compound & space group & theory & spectral position of the reflectivity minimum [nm] & dip reflectance [%] \\
\hline
Zr₂Al & I4/mcm & r2SCAN meta-GGA & 670 & 49 \\
Na₄Pt₃ & P6/mmm & r2SCAN meta-GGA & 440 & 43 \\
Ti₄GaSiN₂ & P-6m2 & r2SCAN meta-GGA & 610 & 51 \\
Mn₂FeNiN & P4/mmm & r2SCAN meta-GGA & 740 & 44 \\
MgZrRh₂ & P4/mmm & r2SCAN meta-GGA & 410 & 39 \\
MoPdP₂ & P6₃/mmc & r2SCAN meta-GGA & 430 & 45 \\
Sc₂MgZn₃ & P-3m1 & r2SCAN meta-GGA & 410 & 46 \\
Zr₄ZnAlC₂ & P-6m2 & r2SCAN meta-GGA & 560 & 36 \\